sulvanite-type copper tantalum selenide by DFT (r2SCAN) -> largest Pockels coefficient 0.79 pm/V, largest n3r 13.2 pm/V, largest n3r over the permittivity along the field 1.94 pm/V, refractive index 2.562
CdAlSbSe (R3m) by r²SCAN and r²SCAN+rVV10 -> largest Pockels coefficient 4.85 pm/V, largest n3r 113 pm/V, largest n3r over the permittivity along the field 10.5 pm/V
Pr3Si6N11 (P4bm, #100) by DFT (r2SCAN) -> largest Pockels coefficient 1.97 pm/V, largest n3r 23.5 pm/V, largest n3r over the permittivity along the field 2.04 pm/V
HgRb6Se4 (P63mc, #186) by r²SCAN and r²SCAN+rVV10 -> largest Pockels coefficient 2.36 pm/V, largest n3r 18.5 pm/V, largest n3r over the permittivity along the field 2.36 pm/V
51R-silicon carbide (R3m, #160) by DFT (r2SCAN) -> largest Pockels coefficient 0.31 pm/V, largest n3r 5.27 pm/V, largest n3r over the permittivity along the field 0.53 pm/V
wurtzite CuI (P63mc) by r²SCAN and r²SCAN+rVV10 -> largest Pockels coefficient 1.24 pm/V, largest n3r 17.2 pm/V, largest n3r over the permittivity along the field 2.52 pm/V
Sc4Y3LaO12 (Pm, #6) by DFT (r2SCAN) -> largest Pockels coefficient 0.70 pm/V, largest n3r 6.34 pm/V, largest n3r over the permittivity along the field 0.22 pm/V
melilite-type Be2Pr2GeO7 by DFT (r2SCAN) -> largest Pockels coefficient 0.19 pm/V, largest n3r 1.38 pm/V, largest n3r over the permittivity along the field 0.14 pm/V